TiGe (Imm2), on the lattice of SnGe by PBEsol+DMFT -> electronic heat capacity coefficient γ 17.168 mJ/(mol K²)
tetragonal V8W (I4/mmm, tetragonal) by DFT (r2SCAN) -> energy above hull 8 meV/atom, cohesive energy 5.06 eV/atom, states at Fermi level 1.31 per eV per atom, unenhanced Sommerfeld coefficient 27.81 mJ/(mol K²), density 7.98 g/cm³, formation energy with spin-orbit coupling -0.019 eV/atom
monoclinic Cu2S4Zn3 (Cm, monoclinic) by a learned potential, harmonic, on a structure that the potential relaxed and DFT didn't -> ratio of the lowest phonon gap's upper edge to its lower (1 if there is no gap) by a learned potential 1.22, zero-point energy by a learned potential 37.9 meV per atom, vibrational entropy at 298 K by a learned potential 284.4 J/(mol K)
Ru5CoNi (R3m) by PBEsol+DMFT -> electronic heat capacity coefficient γ 37.786 mJ/(mol K²)
tetragonal Ca2Ga3Pt4Si (P-4m2, tetragonal) by DFT (r2SCAN) -> energy above hull 31 meV/atom, cohesive energy 4.96 eV/atom, states at Fermi level 0.44 per eV per atom, unenhanced Sommerfeld coefficient 10.5 mJ/(mol K²), density 9.96 g/cm³, formation energy with spin-orbit coupling -0.932 eV/atom
α-O4Sr2V, biaxially strained by +1.5% in the (001) plane by PBEsol+DMFT -> electronic heat capacity coefficient γ 37.191 mJ/(mol K²)
orthorhombic Al3Co2Mn (Cmmm, orthorhombic) by PBEsol+DMFT (remark: not the ground state) -> electronic heat capacity coefficient γ 39.702 mJ/(mol K²)
NbNiCu (Imm2) by DFT (r2SCAN) -> energy above hull 68 meV/atom, cohesive energy 5.07 eV/atom, states at Fermi level 0.53 per eV per atom, unenhanced Sommerfeld coefficient 3.75 mJ/(mol K²), density 9.02 g/cm³